- amorphous Sn59Mg21Si20 oxide: r²SCAN+rVV10 (remark: a learned potential made the glass) S_vib(300 K) 2.15 k_B per atom, zero-point energy (ZPE) 76.7 meV/atom
- monoclinic Ta2Ga3 in C2/m, No. 12: r2SCAN energy above the convex hull 98 meV/atom, cohesive energy (E_coh) 5.07 eV per atom, DOS(EF) 0.38 per eV per atom, unenhanced Sommerfeld coefficient γ 4.50 mJ/(mol K²), ρ 11.66 g cm⁻³, formation energy with SOC -0.186 eV per atom
- L10 CoPt in P4/mmm, No. 123, +1% [001] uniaxial strain, lateral dimensions fixed: PBEsol+DMFT electronic heat capacity coefficient 38.94 mJ/(mol K²)
- cubic Mg6TiO8 in Fm-3m, No. 225: r2SCAN vibrational entropy at 50 K 3 J/(mol K), vibrational entropy at 100 K 26 J/(mol K), vibrational entropy at 200 K 117 J/(mol K), vibrational entropy at 298 K 213 J/(mol K), vibrational entropy at 600 K 434 J/(mol K), vibrational entropy at 1000 K 615 J/(mol K)